DFT results

crystal	symmetry	system	method	remark	result
CaV$_2$O$_{10}$P$_2$	Fdd2	-	r²SCAN+U	-	energy released on reaction with ice 0.05 eV per molecule
Pt$_2$CaO$_6$	P-31m	-	r²SCAN	-	magnetization M 0.2 μB/atom
PdKCs$_2$F$_6$	I4/mmm	-	r²SCAN	-	n(Cs 5p) per atom summed over filled states 5.9; occupied Cs 5p band centre relative to the VBM -6.95 eV; n(K 3p) per atom summed over filled states 6.0; occupied K 3p band centre relative to the VBM -11.87 eV; n(Pd 4d) per atom summed over filled states 7.9; occupied Pd 4d band centre relative to the VBM -3.12 eV
OsScLa	P4/nmm	-	PET-MAD-S 1.6 (machine-learned potential)	doubtful: it relaxed to a cell whose proportions differ from the given one's by over 8%	lowest zone-center optical phonon frequency (negative if imaginary) 49.39 1/cm
MnPt3Cu	Cmcm	(010) surface, 9.2 Å film	HSE12s	not the ground state	N(E) within ~0.2 eV of E$_F$ 0.299 states/eV per atom; spin polarisation of the electronic states near the Fermi level -29.04 %; maximum atom-resolved spin moment 4.441 μB
HfCuLi$_2$O$_4$	I-4m2	-	r²SCAN shifted to the HSE06 gap	-	n(0) 2.16; high-frequency dielectric constant 4.65; refractive index n (λ = 589 nm) 2.29; Δn (long-wavelength limit) 0.367; Δn at 589 nm 0.510; Abbe coefficient 8.9
FeGa3	P42/mnm	-	PBEsol+DMFT	-	largest screened d-shell local moment in the paramagnetic phase 0.000 μB; largest unscreened (instantaneous) d-shell local moment 1.639 μB
LaCoCu	P21/c	-	r²SCAN	-	mean atomic volume 19 A^3/atom
LiFe5O8	P4332	at 300 K	r²SCAN+U	-	frequency at 50% cumulative lattice thermal conductivity 52 1/cm; frequency at 90% cumulative lattice thermal conductivity 105 1/cm
shortite Ca$_2$Na$_2$C$_3$O$_9$	-	Cl incorporated on the O sublattice (site 3 of 4), dopant: Cl, 5.56%	PBEsol	-	net spin magnetisation per cell 1 μB; maximum atom-resolved spin moment 0.204 μB
AuBa$_2$N	R-3m	-	r²SCAN+rVV10	-	vibrational free energy at 50 K 19 meV/atom; vibrational free energy at 100 K 10 meV/atom; vibrational free energy at 200 K -21 meV/atom; vibrational free energy at 298 K -65 meV/atom; vibrational free energy at 600 K -241 meV/atom; vibrational free energy at 1000 K -534 meV/atom
Ta$_3$HfIn$_3$Ba$_5$O$_{18}$	P2$_1$/m	neutral In vacancy, In-rich regime	r²SCAN	-	E$_{form}$ 0.4 eV
InFe$_4$Sb$_{12}$	Im-3	-	r²SCAN	-	G 52.1 GPa; Young modulus 126 GPa; lateral contraction ratio ν 0.21; crystallographic density D$_x$ 7.56 g/cc; bulk modulus B 72.7 GPa; A$_U$ 0.31
Fe$_4$Re	I4/mmm	-	r²SCAN	-	magnetization M 2.0 μB/atom
Li2O2	C2/m	(001) surface, ending in Li over O, from the bulk band edges	HSE06	-	VBM depth below vacuum 5.3 eV
Pt2NiCu2Al7	Cm	-	AM05	-	N(E) within ~0.4 eV of E$_F$ 0.415 states/eV per atom
Cu$_2$SrSe$_2$	P-3m1	-	r²SCAN shifted to the HSE06 gap	-	n(0) 2.72; high-frequency dielectric constant 7.40; refractive index n (λ = 589 nm) 3.03; Δn (long-wavelength limit) 0.017; Δn at 589 nm 0.062; E$_{onset}$ (direct absorption, α = 1/μm) 1.71 eV
C$_7$H$_{11}$N$_3$O$_3$	P-1	-	r²SCAN+rVV10	-	electron effective mass at 5° from the normal to the ac plane 2.0 m_0; electron mass 4° off the ab-plane normal 11 m_0; electron effective mass along a direction 5° from [100] 13 m_0
ZrNF (zirconium nitride fluoride)	P2$_1$/c	-	AMSET without the carriers' screening of phonons (r²SCAN's bands fitted to HSE06's, with spin-orbit coupling)	-	AMSET-calculated hole mobility μ$_h$ at 600 K 7 cm²/Vs; p-type PF_max (AMSET, 600 K) 15.2 μW/(cm K²); AMSET-predicted Seebeck coefficient α at n$_h$ = 10¹⁹ cm⁻³ and T = 600 K 525 μV/K; dimensionless figure of merit at 600 K, optimized over hole concentration, for an assumed phonon thermal conductivity 0.68; μ$_h$ (AMSET, 600 K, second-best axis) 10 cm²/Vs; hole POP scattering rate at 600 K (undoped crystal) 256.4 per ps
Sr4Au3In	Pmm2	-	r²SCAN	-	C$_{abs}$/V of a small sphere in water (400–700 nm) 39 μm²/μm³; C$_{abs}$/V of a small sphere in water (700–1350 nm) 7.2 μm²/μm³
Al$_3$Ni$_2$La	Cmcm	(111) facet, La termination above Ni	r²SCAN	-	surface energy σ 1.7 J/m²
ErPO4	I41/amd	C on O's site	DD-RSH-CAM	further charges may be stable; 4f levels left out	transition level (4+/2+) above E$_v$ 2.98 eV; transition level (4+/2+) below E$_c$ 7.13 eV; double donor level (2+/1+) above E$_v$ 3.24 eV; double donor level (2+/1+) below E$_c$ 6.88 eV; donor level (1+/0) above E$_v$ 3.74 eV; donor level (1+/0) below E$_c$ 6.37 eV
SnSi$_6$C$_7$	R3m	-	r²SCAN	-	lowest zone-center optical phonon frequency (negative if imaginary) 86.78 1/cm; directionally averaged lattice thermal conductivity κ$_L$ at 300 K 154.5 W/m·K; lattice thermal conductivity κ$_⊥$ (normal to c) at 300 K 202.2 W/m·K; lattice thermal conductivity κ$_L$ along c at 300 K 59.10 W/m·K; average κ$_L$ at 300 K (isotopically pure) 191.0 W/m·K
Pt$_6$VTiSc$_4$	C2/m	-	r²SCAN	-	crystallographic density D$_x$ 11.89 g/cc; average distance from each atom to its closest neighbor 2.730 angstrom; length of lattice vector a 8.675 angstrom; lattice parameter b 7.001 angstrom; unit-cell parameter c 6.860 angstrom; lattice angle β of the conventional cell 103.7 degrees